Formula & Symmetry & Theory & Result \\
\hline
monoclinic In$_2$Al$_2$P$_3$Sb & Cm & r2SCANh & cell volume 396.0 Å³; number of formula units Z 2; volume per atom 24.75 Å³ \\
tetragonal V$_2$W & I4/mmm & r2SCAN+SOC & cell volume 84.35 Å³; number of formula units Z 2 \\
trigonal NaLi$_5$Sb$_2$ & P3m1 & PBEsol & cell volume (8 atoms) 167.2 Å³ \\
KBa2USe5 & Immm & r2SCAN+rVV10 & cell volume 639.0 Å³; number of formula units Z 2 \\